monoclinic Mg₂HfIn (#12); DFT (r2SCAN); volume: 21 Å³ per atom
hexagonal La₁₀Si₃Sb₃ (#189); DFT (r2SCAN) (remark: metallic, and in good metals electrons carry most of the heat); bulk over shear modulus: 1.83; longitudinal sound speed: 3.89 km/s; transverse sound speed: 2.18 km/s; mean sound speed: 2.43 km/s; Debye temperature: 228 K; minimum lattice thermal conductivity: 0.46 W/(m K)
orthorhombic zinc germanium nitride (#33), [100] axis strained uniaxially by +1.5%; hybrid DFT (HSE06); theoretical band gap: 3.2 eV [lab value: unstrained ZnGeN2 (orthorhombic, Pna21): band gap = 3.3 eV (direct)]
rhombohedral BaP₂TeO₈ (#155); DFT (r2SCAN); hole mass (in the ab plane): 9.6 m_e; hole mass (along c): 5.5 m_e
rhombohedral NaLiGe (#166); r2SCAN+rVV10; density: 2.69 g/cm³; energy above competing phases: 15 meV/atom; cohesive energy: 2.53 eV/atom; states at Fermi level: 0.17 per eV per atom
triclinic Ti₂HgCl₄ (#2), substitutional bromine impurity at the chlorine site (site 2 of 2), on 1 of 16 sublattice sites; r2SCAN+D3(BJ); substitution energy: 0.6 eV
tetragonal gallium vanadate (#82); SCAN; theoretical smallest direct gap: 4.085 eV
monoclinic CoInSn₃ (#12); DFT (r2SCAN); mean Bader charge (Co): -0.59 e; mean Bader charge (In): 0.26 e; mean Bader charge (Sn): 0.11 e
Fr3TeSe (P-6); DFT (PBEsol) (remark: doubtful); static permittivity: 9
rhombohedral GaAsO₃ (#160); DFT (LDA); elastic Debye temperature: 303.0 K
monoclinic BaAgRu₂O₈ (#12); DFT (r2SCAN); Curie temperature: 84 K; mean field temperature: 108 K; Curie Weiss temperature: 108 K; magnon bandwidth: 56 meV
trigonal InGa₂AlP₄ (#156); hybrid DFT (HSE06); theoretical widest gap near the Fermi level: 1.889 eV; theoretical gap between filled and empty levels: 1.889 eV